When In$_{4}$Sn$_{3}$O$_{12}$(100) on top of Zn$_{2}$V$_{2}$O$_{7}$(021) is calculated with r²SCAN+rVV10, the ideal work of separation is 0.985 J/m2, the shortest distance across the interface is 1.93 Å and the interface dipole barrier is -0.703 eV.

When Cd$_{4}$ZnSe$_{5}$ (I$\bar{4}$m2) is calculated with Stillinger-Weber (force field), the V/N is 27 A^3/atom.

When conduction electrons in rocksalt potassium fluoride is calculated with HSE06 + SOC, the 900 K Seebeck coefficient when doped to 1e+18 carriers per cubic centimeter is -558 μV/K, the 900 K Seebeck coefficient when doped to 1e+19 carriers per cubic centimeter is -361 μV/K and the 900 K Seebeck coefficient when doped to 1e+20 carriers per cubic centimeter is -175 μV/K.

We ran r²SCAN + SOC on BaCa2Bi2 (P-3m1) (remark: The undoped crystal's own electrons and holes change the coefficient by 10 μV/K or more up to 10¹⁸ per cm³ at 900 K, and the second set's often at heavier doping and lower temperature too. Those values hang on the gap, and on giving electrons and holes the same relaxation time. r2SCAN usually makes a gap too narrow. HSE06 gives these bands a gap of 1.18 eV) and found that its intrinsic Seebeck coefficient at 600 K with DOS scattering is -281 μV/K and its intrinsic Seebeck coefficient at 900 K with DOS scattering is -387 μV/K.